Calculated properties

According to r2SCAN+U, SnNiLi2O4 (space group #10) has a formation energy of a surface O vacancy of 3.04 eV.

At the DFT-r2SCAN level, BiCe11O24 (space group #10) (element: O, face: (0 0 1)) shows a formation energy of a surface O vacancy of 0.57 eV.